r2SCAN predicts that Rb2H2P2O6·2H2O [P2_1/c, no. 14] has an effective electron mass at 15° to the [10−1] direction of 0.74 m0, an electron effective mass along the b axis of 0.85 m0 and an effective electron mass at 26° to the [101] direction of 1.2 m0.
r2SCAN gives NiCo3V12 [Pmmm, no. 47] an interband part of Im ε(ω) at a photon energy of 3 eV of 18 and an interband part of Im ε(ω) at a photon energy of 5 eV of 10.
r2SCAN predicts that the (111) surface of FeN [P42/mmc] has a specific surface energy of 1.1 J m-2.
r2SCAN gives the (100) facet of TiHf2Mg3N6 [C2/m, no. 12] (film thickness 6.6 Å) a specific surface energy of 1.2 J m-2.
PBEsol predicts that CsNiF3 (cesium nickel trifluoride) [Pm-3m, no. 221] (remark: not the ground state) has a formation enthalpy of -2.1 eV atom⁻¹.
r2SCAN predicts that Cd2TeO5 [C2/c] has a hole eff. mass (b direction) of 1.5 m0, a hole effective mass at 10° from [101] of 2.9 m0 and a hole effective mass at 13° from [10−1] of 7.7 m0.
r2SCAN predicts that Ir2YCaGe4 [Immm, no. 71] has a compression modulus of 123 GPa.
r2SCAN predicts that Fe2LaP2 [I4/mmm, no. 139] has a max. phonon frequency of 374 cm^-1, an arithmetic mean of the phonon frequencies of 217 cm^-1, a Debye characteristic temperature from the first moment of the phonon spectrum of 416 K, a widest gap in the phonon density of states of 16 cm^-1, a vibrational energy at 0 K of 40.3 meV per atom and a mass-specific isochoric heat capacity at 298 K of 0.359 J/g·K.